{"compound": "Cs4CaIn2As4", "space_group": "#49", "method": "r²SCAN, with faces that a learned potential relaxed and DFT didn't", "formation energy of a 5 nm particle, from slabs that a learned potential relaxed and DFT didn't [eV per atom]": -0.649}